When MoSi2 on AlP(110) is calculated with r²SCAN, the areal energy density of the interface is 1.99 J/m2.
When monoclinic Ca2N2Cl (space group C2/c) is calculated with PBEsol, the lowest zone-centre optic mode frequency (negative when imaginary) is 112.3 cm^-1.
When orthorhombic La2RuC4 (space group Ibam) is calculated with r²SCAN, the lightness (L*) is 71, the CIE a* is -4, the CIELAB yellow-blue coordinate b* is 4 and the CIELAB chroma C* is 6.
When tetragonal Zr3MnIr2 (space group P4/mmm) is calculated with r2SCAN + SOC, the Ir orbital moment for magnetization along the a axis is 0.019 μB.
We ran r2SCAN shifted to the HSE06 gap on trigonal Sr3Cu2Cd2As4 (space group P-3m1) and found that its calculated absorption onset relative to the band gap is 0.06 eV, its direct absorption edge (α = 10 μm⁻¹) is 2.33 eV, its direct contribution to the absorption coefficient at 589 nm is 8.0 per μm and its η_max of an ideal 0.5 μm thick solar cell (direct transitions only) is 24.2 %.
When trigonal ordered WReSe2.5Te1.5 (space group P3m1) is calculated with r2SCAN+D3(BJ), the D(E) averaged from about 0.4 eV below to about 0.4 eV above EF is 0.370 states/eV per atom, the spin polarization ratio near the Fermi energy is 29.62 % and the highest spin magnetic moment among all atomic sites is 0.816 μB.
We ran HSE06 on triclinic Cs2Cu(SeO4)2 (space group P-1) and found that its magnitude of the largest Cu magnetic moment within atomic spheres is 0.75 μB.
We ran r²SCAN on Y6Ni2In (space group Immm) and found that its modulus of rigidity (G) is 26.0 GPa, its E is 68.1 GPa, its Poisson coefficient is 0.31, its ρ_calc is 5.49 g/cm^3, its K is 59.3 GPa and its universal anisotropic index is 0.06.